DFT results

When manganese plutonium iodide (MnPuI6) (#162) is calculated with r²SCAN+U+rVV10, the Bader volume averaged over Mn sites is 13.4 Å^3, the Bader volume averaged over Pu sites is 20.8 Å^3 and the Bader volume averaged over I sites is 47.8 Å^3. We ran r²SCAN+U on strontium manganese vanadium oxide (SrMn2V2O8) (#110) and found that its Bader volume averaged over Sr sites is 17.8 Å^3, its Bader volume averaged over Mn sites is 9.3 Å^3, its Bader volume averaged over V sites is 7.5 Å^3 and its Bader volume averaged over O sites is 14.5 Å^3. When Rb3CeP2Se8 (#14) is calculated with r²SCAN+rVV10, the Bader volume averaged over Rb sites is 29.3 Å^3, the Bader volume averaged over Ce sites is 21.2 Å^3, the Bader volume averaged over P sites is 14.6 Å^3 and the Bader volume averaged over Se sites is 36.5 Å^3. When lanthanum cobalt germanide (LaCo2Ge) (#194) is calculated with r2SCAN, the Bader volume averaged over La sites is 25.1 Å^3, the Bader volume averaged over Co sites is 15.3 Å^3 and the Bader volume averaged over Ge sites is 21.1 Å^3. We ran r2SCAN on LaRu2SiAs (#107) and found that its Bader volume averaged over La sites is 20.7 Å^3, its Bader volume averaged over Ru sites is 18.6 Å^3, its Bader volume averaged over Si sites is 14.2 Å^3 and its Bader volume averaged over As sites is 18.9 Å^3. When NiIrAs6 (C2/m) is calculated with r2SCAN, the Bader volume averaged over Ni sites is 12.1 Å^3, the Bader volume averaged over Ir sites is 19.4 Å^3 and the Bader volume averaged over As sites is 19.6 Å^3. When intermetallic Zr5Co2Ir (#140) is calculated with r2SCAN, the Bader volume averaged over Zr sites is 15.7 Å^3, the Bader volume averaged over Co sites is 19.2 Å^3 and the Bader volume averaged over Ir sites is 30.6 Å^3. When intermetallic SrMnAl9 (#194) is calculated with r2SCAN, the Bader volume averaged over Sr sites is 19.3 Å^3, the Bader volume averaged over Mn sites is 30.6 Å^3 and the Bader volume averaged over Al sites is 16.7 Å^3. When Hf2Sb2S7 (#44) is calculated with r²SCAN+rVV10, the Bader volume averaged over Hf sites is 12.5 Å^3, the Bader volume averaged over Sb sites is 26.8 Å^3 and the Bader volume averaged over S sites is 26.0 Å^3. When intermetallic Sc3Pt (#63) is calculated with r2SCAN, the Bader volume averaged over Sc sites is 17.0 Å^3 and the Bader volume averaged over Pt sites is 36.2 Å^3. When C14H16O4S (#2) is calculated with r²SCAN+rVV10, the Bader volume averaged over C sites is 8.6 Å^3, the Bader volume averaged over H sites is 6.4 Å^3, the Bader volume averaged over O sites is 14.8 Å^3 and the Bader volume averaged over S sites is 25.4 Å^3. When BaRhAs (P213) is calculated with r²SCAN+rVV10, the Bader volume averaged over Ba sites is 26.6 Å^3, the Bader volume averaged over Rh sites is 23.4 Å^3 and the Bader volume averaged over As sites is 23.9 Å^3. We ran r2SCAN on intermetallic Y3Pt2 (#164) and found that its Bader volume averaged over Y sites is 16.8 Å^3 and its Bader volume averaged over Pt sites is 36.4 Å^3. When PuPO (#63) is calculated with r2SCAN, the Bader volume averaged over Pu sites is 17.6 Å^3, the Bader volume averaged over P sites is 20.6 Å^3 and the Bader volume averaged over O sites is 11.3 Å^3. When intermetallic SrMgSn (#189) is calculated with r2SCAN, the Bader volume averaged over Sr sites is 21.2 Å^3, the Bader volume averaged over Mg sites is 10.7 Å^3 and the Bader volume averaged over Sn sites is 57.1 Å^3. When KCrAs2OSe6 (#5) is calculated with r²SCAN+rVV10, the Bader volume averaged over K sites is 24.0 Å^3, the Bader volume averaged over Cr sites is 10.8 Å^3, the Bader volume averaged over As sites is 15.8 Å^3, the Bader volume averaged over O sites is 16.9 Å^3 and the Bader volume averaged over Se sites is 34.2 Å^3. When magnesium chromium telluride (MgCr2Te4) (#227) is calculated with r²SCAN+rVV10, the Bader volume averaged over Mg sites is 7.6 Å^3, the Bader volume averaged over Cr sites is 12.4 Å^3 and the Bader volume averaged over Te sites is 40.3 Å^3. We ran r²SCAN+rVV10 on lanthanum magnesium nitride (La2MgN) (#160) and found that its Bader volume averaged over La sites is 26.5 Å^3, its Bader volume averaged over Mg sites is 36.4 Å^3 and its Bader volume averaged over N sites is 14.8 Å^3. When Rh3Pt (Pm-3m) is calculated with r2SCAN, the Bader volume averaged over Rh sites is 13.6 Å^3 and the Bader volume averaged over Pt sites is 15.7 Å^3. We ran r2SCAN on sodium hexafluoroniobate (#148) and found that its Bader volume averaged over Na sites is 8.2 Å^3, its Bader volume averaged over Nb sites is 8.5 Å^3 and its Bader volume averaged over F sites is 17.5 Å^3. We ran r2SCAN on europium rhodium aluminum silicide (EuRhAl4Si2) (#123) and found that its Bader volume averaged over Eu sites is 19.2 Å^3, its Bader volume averaged over Rh sites is 36.6 Å^3, its Bader volume averaged over Al sites is 8.0 Å^3 and its Bader volume averaged over Si sites is 27.7 Å^3. We ran r2SCAN on Sc6Zn3Ga (P21/m) and found that its Bader volume averaged over Sc sites is 13.5 Å^3, its Bader volume averaged over Zn sites is 27.9 Å^3 and its Bader volume averaged over Ga sites is 32.0 Å^3. We ran r2SCAN on BaSrCa2In2 (P-3m1) and found that its Bader volume averaged over Ba sites is 34.7 Å^3, its Bader volume averaged over Sr sites is 24.3 Å^3, its Bader volume averaged over Ca sites is 19.0 Å^3 and its Bader volume averaged over In sites is 63.1 Å^3. We ran r2SCAN on GeSi (P-6m2) and found that its Bader volume averaged over Ge sites is 23.2 Å^3 and its Bader volume averaged over Si sites is 19.5 Å^3.